First-principles data

C<sub>30</sub>H<sub>36</sub>Br<sub>2</sub>N<sub>2</sub>S<sub>4</sub> (P-1, #2) was studied in r2SCAN+D3(BJ), where its unit cell volume equals 779.3 Å³ and its number of formula units Z equals 1.
Within PET-OMAD-S (machine-learned potential), SiSn (P-6m2) is found to have a unit cell volume (4 atoms) of 107.4 Å³.
Within HSE, CuZn<sub>2</sub>GaTe<sub>4</sub> (I-42m, #121) is found to have a unit cell volume of 453.6 Å³ and a number of formula units Z of 2.
Within r²SCAN, ScPd<sub>2</sub>Sn<sub>2</sub> (Pmmn, #59) is found to have a unit-cell volume (10 atoms) of 203.0 Å³ and a volume per atom of 20.30 Å³.
Ba2CaPd4In3 (P-4m2) was studied in r²SCAN, where its volume of the unit cell (Z = 1) equals 256.5 Å³.
Within r²SCAN, Ba₂ScRuO₆ (Fm3̄m, #225) is found to have a cell volume (40 atoms) of 539.6 Å³.
Within GGA-PBEsol, Ba2SrO3 (P-3m1) is found to have a volume of the unit cell of 117.2 Å³ and a number of atoms in the cell of 6.
Cd3Be3S5Se (P3m1) was studied in r²SCAN, where its volume of the conventional unit cell (Z = 1) equals 241.6 Å³ and its volume per atom equals 20.13 Å³.